Calculations on Cu2Pt3 (#166) with DFT-r2SCAN yield a bare conduction-electron plasma energy Ep of 7.23 eV, a lowest principal unscreened plasma frequency of 5.51 eV, a −ε1/ε2 at 633 nm of 0.83, a solar absorptance of an opaque sample of 26 %, a luminous transmittance of a 10 nm thick film of 24 % and a width of the hyperbolic region of 0.00 eV. With DFT-r2SCAN, we obtain for FeRhPd (I4mm) an electric field gradient Vzz at Fe of -0.48 ×10²¹ V/m², an EFG asymmetry (Fe) of 0.00, an electric field gradient Vzz at Rh of 1.62 ×10²¹ V/m², an EFG asymmetry (Rh) of 0.00, an electric field gradient Vzz at Pd of 0.44 ×10²¹ V/m² and an EFG asymmetry (Pd) of 0.00.